Computed values

DFT-r2SCAN gives Au6Ba12Rh (space group R-3, rhombohedral) an electric field gradient V_zz at Rh of -3.43 ×10²¹ V/m² and a η_Q(Rh) of 0.00.
DFT-r2SCAN gives Hf2S (space group P63/mmc) an ε_1 at 633 nm of 6.7 and an imaginary permittivity ε″ at 633 nm of 22.
DFT-r2SCAN predicts that Ag5Ca2Pt5 (space group Pmmm, orthorhombic) has an ε_2 at 0.5 eV excluding the intraband (Drude) term of 25, an ε_2 at 0.75 eV excluding the intraband (Drude) term of 19, an ε_2 at 1 eV excluding the intraband (Drude) term of 25, an ε_2 at 1.25 eV excluding the intraband (Drude) term of 29, an ε_2 at 1.5 eV excluding the intraband (Drude) term of 28 and an ε_2 at 2 eV excluding the intraband (Drude) term of 20.
DFT-r2SCAN predicts that lutetium molybdate (space group P-42_1m, tetragonal) has a Lu 5d orbital occupancy per atom of 1.1, a Lu 5d-band center vs. VBM (occupied states) of -2.88 eV, a Lu 4f orbital occupancy per atom of 14, a Lu 4f-band center vs. VBM (occupied states) of -1.58 eV, a Mo 4d orbital occupancy per atom of 3.4 and a Mo 4d-band center vs. VBM (occupied states) of -3.68 eV.